Computed values

MACE-MPA-0 (machine-learned potential) run on La3Co2NiSn3 (space group P-62m) finished: bulk modulus = 73 GPa
r2SCAN meta-GGA run on Ca₃CuGa₃Sn₂ (space group P6̄2m) finished: nearest-neighbour Cu–Ga distance = 2.75 Å, nearest-neighbour Ga–Sn distance = 2.91 Å, nearest-neighbour Ca–Cu distance = 2.92 Å